Simulation summary

Ta3Si5Ge in C2, No. 5 / r2SCAN-L / volume of the conventional unit cell (18 atoms) 266.2 Å³ / volume per atom 14.79 Å³
Sn2CdS3 in I4/mmm, No. 139 / DFT (r2SCAN) / volume of the conventional unit cell 285.2 Å³ / number of atoms in the cell 12
Tl3AsSe3 in R3m, No. 160 / PET-OMat-S (machine-learned potential) / volume of the conventional unit cell (hexagonal axes, Z = 3) 658.6 Å³
Li2TeCl6 in P321, No. 150 / r2SCAN+rVV10 / volume of the conventional unit cell (Z = 3) 609.1 Å³ / volume per atom 22.56 Å³
TiSnTaS6 in P3m1, No. 156 / rVV10 / volume of the conventional unit cell (Z = 1) 189.5 Å³ / volume per atom 21.06 Å³
Tl6Ti2VF18 in P-3m1 / PBE+U / volume of the conventional unit cell 552.1 Å³ / number of atoms in the cell 27
NiAg7Al8 in Pm-3m, No. 221 / DFT (PBEsol) / volume of the conventional unit cell (Z = 1) 248.3 Å³ / volume per atom 15.52 Å³
NiAl4 in I4/mmm, No. 139 / EAM (force field) / volume of the conventional unit cell 156.2 Å³ / number of formula units Z 2
InBaH3 in Pm-3m, No. 221 / SevenNet-0 (machine-learned potential) / volume of the conventional unit cell 80.11 Å³ / number of atoms in the cell 5
Ga15HfSn7IrO40 in P1, No. 1 / r2SCANh / volume of the conventional unit cell 766.7 Å³ / number of formula units Z 1
L21 Ni2TiIn / MS2 / volume of the conventional unit cell (Z = 4) 221.0 Å³ / volume per atom 13.81 Å³
MgCdTe2 in Pm, No. 6 / TM / volume of the conventional unit cell 268.2 Å³ / number of formula units Z 2 / volume per atom 33.53 Å³
HfZrCS in P6_3mc, No. 186 / r2SCAN+SOC / volume of the conventional unit cell (8 atoms) 121.3 Å³ / volume per atom 15.17 Å³
Y3ScO in Pm-3m / DFT (PBEsol) / volume of the conventional unit cell 110.5 Å³ / number of atoms in the cell 5 / volume per atom 22.10 Å³
Ni3Rh3Ge2As2 in Amm2 / DFT (r2SCAN) / volume of the conventional unit cell (Z = 2) 303.2 Å³
GeB4O7 in P1, No. 1 / DFT (r2SCAN) / volume of the conventional unit cell (12 atoms) 101.6 Å³
KCO3 in R-3c / HISS / volume of the conventional unit cell (hexagonal axes, 30 atoms) 536.3 Å³
Ba3Gd2P4S16 in Pbcn, No. 60 / r2SCANh / volume of the conventional unit cell 2563 Å³ / number of atoms in the cell 100 / volume per atom 25.63 Å³
YRhB4 in Cmmm / DFT (r2SCAN) / volume of the conventional unit cell (Z = 4) 244.6 Å³
ScAsTe in Pnma, No. 62 / optB86b-vdW / volume of the conventional unit cell 265.3 Å³ / number of atoms in the cell 12 / volume per atom 22.11 Å³
SrMg2Sb2O8 in R-3, No. 148 / r2SCAN+D3(BJ) / volume of the conventional unit cell (hexagonal axes) 508.6 Å³ / number of atoms in the cell 39
rutile PtO2 / DFT (PBE) / volume of the conventional unit cell 68.32 Å³ / number of atoms in the cell 6
Tl2Ag2SnTe4 in P2/c, No. 13 / r2SCAN+rVV10 / volume of the conventional unit cell 571.0 Å³ / number of atoms in the cell 18
TiTaNi3Al3 in R3m, No. 160 / DFT (PBEsol) / volume of the conventional unit cell (hexagonal axes) 322.8 Å³ / number of formula units Z 3